Calculated properties

Within GFN1-xTB (tight binding), Ga₃Al₂As₅ (space group R3m, no. 160) is found to have a unit cell volume (hexagonal axes) of 691.9 Å³ and a number of formula units Z of 3.